cubic BeCr2S4 [Fd-3m, No. 227] was studied in DFT (r2SCAN), where its nearest neighbours (Be–S) equals 2.14 Å and its nearest neighbours (Cr–S) equals 2.40 Å.
Within DFT (r2SCAN), CsCl-type PdIn (-2% biaxial strain in the (111) plane) is found to have a lowest optical phonon at the zone centre (negative if imaginary) of 126.6 cm⁻¹.
Within DFT (r2SCAN), tetragonal Ti4FeIr5 [P4/mmm, No. 123] is found to have a resistivity times mean free path along worst axis of 31.5 ×10⁻¹⁶ Ω m² and a spin polarisation of current of 4 %.
Within r2SCAN+rVV10, K2NbCl6 [P4/mnc] is found to have an electron mass (in the ab plane) of 3.4 m_e and an electron mass (along c) of 2.5 m_e.
cubic Rh4InBi12 [Im-3, No. 204] was studied in r2SCAN+rVV10 (remark: metallic, and in good metals electrons carry most of the heat), where its bulk over shear modulus equals 2.21, its longitudinal sound speed equals 3.47 km/s, its transverse sound speed equals 1.84 km/s, its mean sound speed equals 2.06 km/s, its Debye temperature equals 205 K and its minimum lattice thermal conductivity equals 0.44 W/(m K).
tetragonal Lu2N [I41/amd, No. 141] was studied in PET-OMat-S (machine-learned potential), where its bulk modulus equals 90 GPa.
Within DFT (r2SCAN), Al2O3 [C2/m] is found to have a mean on site force constant (Al) of 374 N/m and a mean on site force constant (O) of 303 N/m.
a (3 1 0)-oriented cubic Tb16WP15 surface [Im-3m, No. 229] was studied in DFT (r2SCAN) (remark: perhaps lowered by a distortion), where its surface energy equals 1.02 J/m².
Within DFT (r2SCAN), monoclinic Na2HoYS4 [P2/m, No. 10] (remark: 4f levels left out) is found to have an energy above hull of 0.0 meV/atom and a density of 3.95 g/cm³.
orthorhombic Zr2AlAs [Amm2, No. 38] was studied in DFT (r2SCAN), where its energy of formation equals -0.89 eV per atom.
Within rVV10, monoclinic TaWSe3S [Pm, No. 6] (-1.5% biaxial strain in the (001) plane) (remark: doubtful: the cells may differ in a second way, such as a distortion that only some of them made, so their differences needn't come from the stated change) is found to have a lowest optical phonon at the zone centre (negative if imaginary) of 33.46 cm⁻¹.
Within r2SCAN+rVV10, rhombohedral Tl3U3TcS8 [R-3m, No. 166] is found to have a net moment of 0.00 μB per atom.